[r2SCAN] Mg8Ga3Sn3 (space group P-1, no. 2): energy above the hull (EAH) = 161 meV per atom, cohesive energy Ec = 2.35 eV/atom, total density of states (TDOS) at EF = 0.37 per eV per atom, band-structure Sommerfeld coefficient γ_band = 12.2 mJ/(mol K²), mass density = 4.21 g/cm3, ΔHf (incl. SOC) = -0.063 eV/atom
[r2SCAN] CaYIn6 (space group P4/mmm): energy above the hull (EAH) = 20 meV per atom, cohesive energy Ec = 3.04 eV/atom, total density of states (TDOS) at EF = 0.49 per eV per atom, band-structure Sommerfeld coefficient γ_band = 9.36 mJ/(mol K²), mass density = 6.79 g/cm3
[r2SCAN] Zr3Mn2Cu (space group P4/mmm, no. 123): energy above the hull (EAH) = 90 meV per atom, cohesive energy Ec = 4.63 eV/atom, total density of states (TDOS) at EF = 0.77 per eV per atom, band-structure Sommerfeld coefficient γ_band = 10.92 mJ/(mol K²), mass density = 6.69 g/cm3
[r2SCAN] antifluorite K2O (space group Fm-3m, no. 225): vibrational contribution to the entropy at 50 K = 10.2 J/(mol K), vibrational contribution to the entropy at 100 K = 34.2 J/(mol K), vibrational contribution to the entropy at 200 K = 74.4 J/(mol K), vibrational contribution to the entropy at 298 K = 101.7 J/(mol K), vibrational contribution to the entropy at 600 K = 152.4 J/(mol K), vibrational contribution to the entropy at 1000 K = 190.2 J/(mol K) [experimental value: standard entropy = 98.3 J/(mol K) (cubic C1 type, 298 K)]
[PBEsol+DMFT] MnAl2Ge (space group Cmcm, no. 63), (001)-oriented surface, 11.8 Å film: linear specific heat coefficient γ = 10.552 mJ/(mol K²)
[r2SCAN+U] Sr12Fe8O27 (space group P-1, no. 2): energy above the hull (EAH) = 0.0 meV per atom, total density of states (TDOS) at EF = 0.08 per eV per atom, band-structure Sommerfeld coefficient γ_band = 8.9 mJ/(mol K²), mass density = 5.32 g/cm3
[r2SCAN+rVV10] Y4ZnTe3 (space group Cmmm, no. 65): energy above the hull (EAH) = 27 meV per atom, cohesive energy Ec = 4.60 eV/atom, total density of states (TDOS) at EF = 0.33 per eV per atom, band-structure Sommerfeld coefficient γ_band = 6.24 mJ/(mol K²), mass density = 5.92 g/cm3, ΔHf (incl. SOC) = -1.275 eV/atom
[r2SCAN] RbTaWO6 (space group Ima2, no. 46): vibrational contribution to the entropy at 50 K = 32.4 J/(mol K), vibrational contribution to the entropy at 100 K = 77.4 J/(mol K), vibrational contribution to the entropy at 200 K = 154.8 J/(mol K), vibrational contribution to the entropy at 298 K = 217.8 J/(mol K), vibrational contribution to the entropy at 600 K = 351.9 J/(mol K), vibrational contribution to the entropy at 1000 K = 460.8 J/(mol K)
[r2SCAN+rVV10] Ba3TiBi3 (space group Cmce, no. 64): energy above the hull (EAH) = 44 meV per atom, cohesive energy Ec = 3.68 eV/atom, total density of states (TDOS) at EF = 0.38 per eV per atom, band-structure Sommerfeld coefficient γ_band = 6.23 mJ/(mol K²), mass density = 6.32 g/cm3, ΔHf (incl. SOC) = -0.920 eV/atom
[PBEsol+DMFT] NiSn (space group P2_1/m, no. 11), on the lattice of CuSn: linear specific heat coefficient γ = 3.884 mJ/(mol K²)
[PBEsol+DMFT] HfTa2TiO8 (space group P2/m, no. 10) (remark: doubtful: differences from other cells or methods may come from unequal k-meshes, smearings or other settings): linear specific heat coefficient γ = 38.71 mJ/(mol K²)
[r2SCAN] CaRh3GaSi (space group P-6m2, no. 187): energy above the hull (EAH) = 13 meV per atom, cohesive energy Ec = 5.15 eV/atom, total density of states (TDOS) at EF = 0.43 per eV per atom, band-structure Sommerfeld coefficient γ_band = 6.12 mJ/(mol K²), mass density = 7.44 g/cm3
[r2SCAN+U] ZnMo2O4 (space group Fd-3m, no. 227): isochoric heat capacity CV at T = 50 K = 18.2 J/(mol K), isochoric heat capacity CV at T = 100 K = 51.8 J/(mol K), isochoric heat capacity CV at T = 200 K = 105.7 J/(mol K), isochoric heat capacity CV at T = 298 K = 134.4 J/(mol K), isochoric heat capacity CV at T = 600 K = 162.4 J/(mol K), isochoric heat capacity CV at T = 1000 K = 170.1 J/(mol K)
[PBEsol+DMFT] CoCuSn2 (space group I-4m2, no. 119): linear specific heat coefficient γ = 13.932 mJ/(mol K²)
[r2SCAN] CuZn5 (space group P-62m, no. 189): energy above the hull (EAH) = 0.0 meV per atom, cohesive energy Ec = 1.94 eV/atom, total density of states (TDOS) at EF = 0.16 per eV per atom, band-structure Sommerfeld coefficient γ_band = 2.28 mJ/(mol K²), mass density = 8.06 g/cm3
[PBEsol+DMFT] W3V (space group P4/mmm, no. 123): linear specific heat coefficient γ = 3.860 mJ/(mol K²)